First-principles data

- Hf<sub>2</sub>TaAs<sub>2</sub>Te<sub>2</sub> (R-3m, #166): r2SCAN+rVV10 ρ 9.39 g/cm³, ΔE vs. competing phases 133 meV atom⁻¹, E<sub>coh</sub> 5.51 eV per atom, Fermi-level density of states 0.63 per eV per atom
- rubidium(I) oxide (Rb<sub>2</sub>O) (P-3m1, #164): rev-vdW-DF2 ρ 3.45 g/cm³ [expt.: Rb2O (cubic, Fm-3m): density = 4 g/cm³ (298 K)]